First-principles data

According to SevenNet-0 (machine-learned potential), Mn₉Cd₃CN₂ [P-3m1] has an elastic stiffness coefficient c44 of 51.90 GPa, a νH of 0.309, a speed of sound (longitudinal, polycrystalline) of 4.974 km/s, a shear sound speed (polycrystalline) of 2.613 km/s and a θD from the mean sound velocity of 370.3 K.

According to PBEsol+SOC, ZrCu₂Sn intermetallic [Fm-3m] has a lowest ω_opt(Γ) (< 0 if imaginary) of 126.4 cm^-1.

According to r2SCAN meta-GGA, Cu₃AsSe₃S [R3m] has a density of states within about 0.2 eV of the Fermi energy of 0.357 states/eV per atom.

According to r2SCAN meta-GGA, Sr₂RhAu intermetallic [Amm2] has a CIELAB lightness L* of 77, a CIELAB a* of 0.00, a CIELAB b* of 3 and a C*ab of 3.

According to r2SCAN meta-GGA, Nb3Mo4Cr [P4/mmm] has a number of electrons in occupied 4d states per Nb atom of 4.2, an occupied Nb 4d band center relative to the Fermi level of -2.26 eV, a number of electrons in occupied 4d states per Mo atom of 5.2, an occupied Mo 4d band center relative to the Fermi level of -2.25 eV, a number of electrons in occupied 3d states per Cr atom of 5.1 and an occupied Cr 3d band center relative to the Fermi level of -1.92 eV.

At the r2SCAN meta-GGA level, TiCr₂Co₉ intermetallic [P4/mmm] (remark: doubtful: a missing or small moment may come from starting with too little spin, or none) shows a formation enthalpy of 0.2 eV atom⁻¹.

At the SCAN+rVV10 level, the (100) surface of Al2BAs3 [I-4m2] (3.8 Å film) shows a CBM depth below vacuum of 3.8 eV.

At the r2SCAN meta-GGA level, SnWO₄ (tin tungsten oxide) [P2₁/c] shows a width of the energy window where the principal components of Re ε differ in sign of 0.00 eV, a chroma C* of 16, a perceptual lightness L* of 51, a colour coordinate a* of 0.00, a CIELAB yellow-blue coordinate b* of 16 and a minimum ħω_p over polarizations of 0.21 eV.